{"compound": "Mg15Sb", "space_group": "No. 187", "method": "DFT-r2SCAN", "absorptive part of the interband relative permittivity at 0.5 eV": 168, "absorptive part of the interband relative permittivity at 0.75 eV": 119, "absorptive part of the interband relative permittivity at 1 eV": 85, "absorptive part of the interband relative permittivity at 1.25 eV": 47, "absorptive part of the interband relative permittivity at 1.5 eV": 30, "absorptive part of the interband relative permittivity at 2 eV": 15}
{"compound": "TlHBr2", "space_group": "No. 140", "method": "MACE-MPA-0 (machine-learned potential)", "elastic tensor component C44 [GPa]": 4.96, "VRH Poisson's ratio": 0.326, "longitudinal sound speed in the polycrystalline material [km/s]": 2.171, "polycrystalline transverse sound velocity [km/s]": 1.104, "θD^el [K]": 118.0}
{"compound": "beta1-Cu3Al", "method": "DFT-r2SCAN", "enthalpy of formation [eV/atom]": -0.2, "experimental value": "Cu3Al (phase not stated): formation enthalpy -16.8 kcal/mol (298 K)"}
{"compound": "I41/amd LuVO4(110) on P21/m ZrS3(001)", "method": "r²SCAN+rVV10", "work of separation [J/m²]": 0.25, "minimum interfacial distance [angstrom]": 2.89, "interface dipole potential step ΔV [eV]": 0.36}
{"compound": "V2IrRh", "space_group": "No. 65", "system": "applied [100]–[001] shear of +5.4%", "method": "HISS", "computed band gap [eV]": 0.0}
{"compound": "MgZrN2", "space_group": "No. 141", "method": "HSE06 + SOC", "Seebeck tensor component Saa at 900 K without doping [uV/K]": -490, "intrinsic Seebeck coefficient along the c axis at 900 K [uV/K]": 339}
{"compound": "Sb3As2", "space_group": "No. 166", "method": "r²SCAN+rVV10", "As 4p orbital occupancy per atom": 3.4, "occupied As 4p band center relative to the Fermi level [eV]": -3.55}
{"compound": "V3Fe3Al2", "space_group": "No. 160", "method": "DFT-r2SCAN", "400–700 nm absorption cross section per volume of a sphere in water in the small-particle limit [μm²/μm³]": 7.6, "700–1350 nm absorption cross section per volume of a sphere in water in the small-particle limit [μm²/μm³]": 1.8}